ZrTiSeS5 (Pm); PBE+D3(BJ); cell volume V: 156.3 Å³; number of formula units Z: 1
C14H13IN2O5 (Cc); r2SCAN+rVV10; cell volume V: 1417 Å³; number of formula units Z: 4
wurtzite AlN (P6$_{3}$mc); r2SCAN+D4; cell volume V: 41.20 Å³; number of atoms in the cell: 4
AuInSe2 (I-42d); DFT-LDA; cell volume V: 433.6 Å³; number of formula units Z: 4; volume per atom: 27.10 Å³
LiNbO3 (P4mm); DFT (PBEsol); cell volume V (5 atoms): 61.90 Å³
coulsonite (FeV$_{2}$O$_{4}$); r2SCANh; cell volume V: 588.0 Å³; number of atoms in the cell: 56; volume per atom: 10.50 Å³
Pb2ZrSnO6 (Pmm2); DFT (PBEsol); cell volume V (Z = 1): 140.6 Å³; volume per atom: 14.06 Å³
Sc2AsS (R-3m); r2SCAN+rVV10; cell volume V (hexagonal axes): 227.3 Å³; number of atoms in the cell: 12
trigonal BaCu$_{2}$SiTe$_{4}$ (P3$_{1}$21); r2SCAN+rVV10; cell volume V: 708.5 Å³; number of formula units Z: 3
orthorhombic Mg$_{8}$SeTe$_{7}$ (Pmm2); DFT (PBEsol); cell volume V: 518.1 Å³; number of formula units Z: 1
orthorhombic BeIBr (Cmmm); rev-vdW-DF2; cell volume V: 375.6 Å³; number of formula units Z: 4; volume per atom: 31.30 Å³
alpha-LiBO$_{2}$; LAK; cell volume V (Z = 4): 148.3 Å³; volume per atom: 9.270 Å³
orthorhombic Cd$_{3}$BeSe$_{4}$ (Cmmm); PET-OMat-S (machine-learned potential); cell volume V (16 atoms): 358.2 Å³
Lu5Fe2C7 (Cmmm); DFT (PBE); cell volume V (28 atoms): 357.6 Å³
η-W$_{3}$Fe$_{3}$N; DFT (r2SCAN); cell volume V: 1379 Å³; number of formula units Z: 16
monoclinic CaGe$_{2}$P$_{2}$ (C2/m); r2SCAN+rVV10; cell volume V (Z = 2): 204.1 Å³; volume per atom: 20.41 Å³
triclinic (NO$_{2}$)Zr$_{6}$(SO$_{4}$)$_{5}$F$_{15}$ (P1); DFT (r2SCAN); cell volume V (Z = 1): 832.5 Å³
orthorhombic ordered CdS$_{0.25}$Te$_{0.75}$ (Amm2); Stillinger-Weber (force field); cell volume V: 504.2 Å³; number of atoms in the cell: 16
monoclinic YIn$_{4}$ (P2$_{1}$/m); DFT (PBEsol); cell volume V (10 atoms): 242.0 Å³
tetragonal Nb$_{4}$Si$_{4}$BiSb$_{3}$ (I4mm); DFT (PBEsol); cell volume V: 436.3 Å³; number of atoms in the cell: 24
TlMg3Zn8Te12 (P1); HSEsol; cell volume V (48 atoms): 1441 Å³; volume per atom: 30.02 Å³
orthorhombic InGeBi (Pnma); MACE-MPA-0 (machine-learned potential); cell volume V: 319.9 Å³; number of formula units Z: 4
trigonal PdNiAu$_{2}$Sn$_{4}$ (P-3m1); SevenNet-l3i5 (machine-learned potential); cell volume V: 169.7 Å³; number of atoms in the cell: 8
hexagonal LaPd$_{5}$ (P6/mmm); vdW-DF-C09; cell volume V (Z = 1): 107.5 Å³; volume per atom: 17.92 Å³